Computed values

ZnIr3V2 (P4/mmm) by r2SCAN => unit-cell edge length a 2.811 Å, c lattice constant 10.44 Å, calculated density 14.97 g/cc, average nearest-neighbor distance 2.605 Å
VPuCsS4 (P21/m) by r2SCAN+rVV10 => atomic volume 27.1 Å³/atom
Sn2MgO3 (Pnma), N at the O position (NO), site 4c at 0.09 0.25 0.05, in the growth that favours it most by r2SCAN with HSE06 band edges (remark: further charges may be stable) => formation energy at the VBM for charge state -1 2.43 eV
germanium carbide (GeC) (P3m1) by r2SCAN+D3(BJ) => calculated minimum direct energy gap 3.669 eV
HfSrNaSbO6(311) slab (F-43m) by r2SCAN => E_surf 1.62 J/m2
RhCaLiH6 (F-43m) by r2SCAN shifted to the HSE06 gap => refractive index extrapolated to infinite wavelength 2.01, high-frequency dielectric constant ε_∞ 4.05, index of refraction at 589 nm 2.07, Abbe value 27, direct-transition absorption onset at α = 1 × 10⁴ cm⁻¹ 5.16 eV, calculated absorption threshold measured from the band-gap energy 1.09 eV
Mg2BrCl3 (R-3m), O at the Cl position (OCl) by HSE06 => (+/0) thermodynamic transition level above the valence band edge 1.48 eV, (+/0) thermodynamic transition level below the conduction band edge 5.04 eV, (0/-) thermodynamic transition level above the valence band edge 1.98 eV, (0/-) thermodynamic transition level below the conduction band edge 4.54 eV
pseudowollastonite-type barium metagermanate, F at the O position (FO), site 8f at 0.22 0.41 0.39, in the growth that favours it most by r2SCAN with HSE06 band edges => formation energy at the VBM for charge state +1 -2.22 eV, formation energy at the VBM for charge state 0 1.62 eV, formation energy at the VBM for charge state -1 4.95 eV
Ir4TaSr2Ge3 (P-4m2) by r2SCAN => shear modulus G 55.4 GPa, modulus of elasticity 145 GPa, Poisson ratio 0.31, calculated density 11.6 g/cc, bulk modulus (K) 130 GPa, universal elastic anisotropy index 0.34
alpha-Ga4GeO8 (C2/m), hole carriers by HSE06 + spin-orbit coupling (remark: The holes are so heavy that they may hop rather than move in bands, which the calculation assumes) => S (300 K, doping 1e+18 cm⁻³) 712 μV/K, S (300 K, doping 1e+19 cm⁻³) 514 μV/K, S (300 K, doping 1e+20 cm⁻³) 317 μV/K, S (300 K, doping 1e+21 cm⁻³) 127 μV/K
GaInMg3O6 (R3m) by r2SCAN => average second-order on-site IFC of Mg atoms 207 N/m, average second-order on-site IFC of In atoms 260 N/m, average second-order on-site IFC of Ga atoms 336 N/m, average second-order on-site IFC of O atoms 212 N/m
BiAu6Pd5 (Immm) by r2SCAN => n(Bi 6p) per atom summed over filled states 3.1, centroid of the occupied Bi 6p PDOS (E_F = 0) -4.45 eV